Simulation summary

r²SCAN+U predicts that Fe3Al2Si3O12 [Cc, No. 9] (remark: without LO-TO splitting) has a highest-frequency Γ mode without LO–TO splitting of 1040 1/cm.

r²SCAN+rVV10 predicts that Ga2SeS2 [I4_1md, No. 109] (remark: without LO-TO splitting) has a highest-frequency Γ mode without LO–TO splitting of 402 1/cm.

MACE-MPA-0 (machine-learned potential) predicts that the palladium silver carbide PdAgC2 [R-3m, No. 166] (remark: doubtful: it relaxed to a cell whose proportions differ from the given one's by over 8%; without LO-TO splitting) has a highest-frequency Γ mode without LO–TO splitting of 523 1/cm.

r2SCAN meta-GGA gives NaNCO [R-3] (remark: without LO-TO splitting) a highest-frequency Γ mode without LO–TO splitting of 2178 1/cm.